Simulation summary

Compound & Space group & System & Theory & Remark & Result \\
\hline
ScIr$_{3}$Ge$_{7}$ & R$\bar{3}$c, no. 167 & - & DFT (r2SCAN) & - & real part ε$_{1}$ of the complex permittivity for 633 nm light 16; imaginary permittivity ε″ at 633 nm 25 \\
Sr$_{2}$BiNbO$_{6}$ & Pn$\bar{3}$, no. 201 & - & DFT (r2SCAN) & - & distance to the convex hull 78 meV/atom; crystal binding energy relative to isolated atoms 5.59 eV atom⁻¹; crystal density 6.38 g cm⁻³; E$_{form}$ (SOC) -2.604 eV atom⁻¹ \\
Tl$_{2}$AgScF$_{6}$ & Fm$\bar{3}$m, no. 225 & - & hybrid DFT (HSE06) & - & theoretical energy gap 4.16 eV \\
Cu$_{2}$Ga$_{4}$Bi & I4/mmm, no. 139 & - & DFT (PBEsol) & - & elastic shear modulus 14 GPa; modulus of elasticity 41 GPa \\
Ti$_{2}$Sn & P6$_{3}$/mmc, no. 194 & - & rMS-RPBEl & - & E$_{form}$ -0.41 eV atom⁻¹ \\
Sr4Sn5Ge2 & P2/m & - & DFT (r2SCAN) & - & spectral width of the indefinite-permittivity range 0.00 eV; mean ε2 over 800–2500 nm (interband only, no Drude term) 33 \\
Pd$_{5}$Ag & Cmmm, no. 65 & (010) face, 17.6 Å thick film & rev-vdW-DF2 & doubtful & mean density of states in a window of roughly ±0.2 eV centred on E$_{F}$ 1.468 states/eV per atom \\
BaAl$_{4}$O$_{7}$ & Pmn2$_{1}$, no. 31 & Mg$_\text{Al}$ defect, site multiplicity 4, Wyckoff letter b, coordinates 0.25, 0.18, 0.47 & hybrid DFT (HSE06) & further charges may be stable & (+/−) charge transition level above the VBM 1.21 eV; (+/−) charge transition level below the CBM 4.84 eV \\
HfTi$_{2}$Ni$_{4}$Sb$_{4}$ & I$\bar{4}$2m, no. 121 & (110) face, outermost layer HfNi$_{2}$Sb$_{2}$, subsurface Ni & DFT (r2SCAN) & - & electron work function 4.21 eV \\
CaMo$_{13}$P$_{9}$ & P$\bar{6}$m2, no. 187 & - & DFT (r2SCAN) & - & reflectivity for light of wavelength 450 nm 50 %; reflectivity for light of wavelength 550 nm 54 %; reflectivity for light of wavelength 633 nm 53 %; reflectivity for light of wavelength 650 nm 53 % \\
Hf$_{5}$Ru$_{4}$Pd & P4/mmm, no. 123 & - & DFT (r2SCAN) & - & imaginary part of the interband dielectric function at 0.5 eV 62; imaginary part of the interband dielectric function at 0.75 eV 31; imaginary part of the interband dielectric function at 1 eV 36; imaginary part of the interband dielectric function at 1.25 eV 28; imaginary part of the interband dielectric function at 1.5 eV 19; imaginary part of the interband dielectric function at 2 eV 18 \\
Fm-3m Ca(100) on Fm-3m TiN(100) & - & - & r²SCAN+rVV10 & - & work of separation (WoS) 0.948 J/m²; shortest distance across the interface 2.47 Å; Φ(Ca) − Φ(TiN) 0.0418 eV \\
EuAlH$_{5}$ & P2$_{1}$2$_{1}$2$_{1}$, no. 19 & - & r²SCAN shifted to the HSE06 gap & - & theoretical optical absorption onset relative to E$_{g}$ 0.10 eV; photon energy hν at the 10 per micron onset of direct absorption 2.61 eV; direct-transition absorption coefficient α(589 nm) 0.00 per μm; ideal solar cell efficiency for a 0.5 μm thick absorber with direct absorption only 15.1 % \\
hafnium silicate & I4$_{1}$/amd, no. 141 & Al$_\text{Si}$-N$_\text{O}$ pair & PBE0 & - & E$_{b}$ for (Al$_\text{Si}$–N$_\text{O}$)$^{3+}$ formed from Al$_\text{Si}^{-}$ + N$_\text{O}^{4+}$ (positive if bound) 4.07 eV; E$_{b}$ for (Al$_\text{Si}$–N$_\text{O}$)$^{-}$ formed from Al$_\text{Si}^{-}$ + N$_\text{O}^{0}$ (positive if bound) -0.26 eV; E$_{b}$ for (Al$_\text{Si}$–N$_\text{O}$)$^{2-}$ formed from Al$_\text{Si}^{-}$ + N$_\text{O}^{-}$ (positive if bound) -1.03 eV \\
V$_{5}$Al & Cmmm, no. 65 & P = 20 GPa & DFT (PBEsol) & - & lowest q = 0 optical phonon frequency ν$_{opt}$ (minus sign if imaginary) 163.5 1/cm \\
BaGdNiFeO5 & P4mm & - & r²SCAN+U & - & ab-plane effective electron mass 1.3 m0; effective electron mass in the c direction 0.73 m0 \\
Ba3In2BiSb3 & Cm & - & AM05 & doubtful: it includes the strain energy of another functional's geometry & Ba$_{3}$In$_{2}$Bi$_{4}$–Ba$_{3}$In$_{2}$Sb$_{4}$ mixing energy (C2/m endmembers as reference) 0.006 meV/atom \\
Cu$_{2}$SnTe$_{3}$ & Imm2, no. 44 & - & r²SCAN, harmonic & - & maximum phonon energy ħω_max (r²SCAN) 188 1/cm; lowest cell-doubling phonon frequency (r2SCAN, negative if imaginary) 35 1/cm; upper-to-lower edge frequency ratio of the lowest phonon band gap (r2SCAN, 1 if no gap) 1; RMS displacement of Sn along one axis at 0 K (r2SCAN) 0.0406 Å; average vibrational frequency of Sn (r2SCAN) 122 1/cm; ⟨F⟩_Sn (r²SCAN) 128 N/m \\
Zr$_{3}$GaC$_{2}$ & P6$_{3}$/mmc, no. 194 & - & DFT (r2SCAN) & - & B$_{0}$ 155 GPa \\
La$_{2}$SnBr$_{2}$ & R$\bar{3}$m, no. 166 & biaxially strained by -2% in the (0001) plane & PET-OMat-S+D3(BJ) (machine-learned potential) & - & V/N 34.2 Å³/atom \\
Sc$_{4}$In$_{5}$Ga$_{2}$ & P2/m, no. 10 & - & DFT (r2SCAN) & - & C$_{46}$ 4.5 GPa \\
PbFCl-type strontium chlorofluoride & - & - & r²SCAN + spin-orbit coupling & - & SOC-induced split-off energy of the valence band 0.14 eV; valence-band spin splitting Δ$_{v}$ 0.00 meV; k-linear spin-splitting coefficient of the valence band 0.00 eV Å; spin splitting Δ$_{CB}$ 0.00 meV; conduction band spin splitting parameter α$_{c}$ 0.00 eV Å \\
NiCuZn$_{2}$ & P4/mmm, no. 123 & - & DFT (r2SCAN) & - & V/N 12.0 Å³/atom \\
MgScMoO$_{4}$ & Imma, no. 74 & - & DFT (PBEsol) & - & Debye temperature Θ$_{D}$ from the average sound velocity 523.5 K \\